Simulation summary

When ilmenite-type CuO₃V [R3̄, no. 148] is calculated with DFT (r2SCAN), the total magnetic moment per formula unit is 0.00 μB. When F₆KMn₂Rb [Fm3̄m, no. 225] is calculated with r2SCAN+U, the total magnetic moment per formula unit is 0.00 μB. When S₂Sc₃Se₂ [Cmmm, no. 65] is calculated with DFT (r2SCAN), the total magnetic moment per formula unit is 0.00 μB. When rock-salt gallium(III) nitride [Fm3̄m, no. 225] is calculated with DFT (r2SCAN), the total magnetic moment per formula unit is 0.00 μB.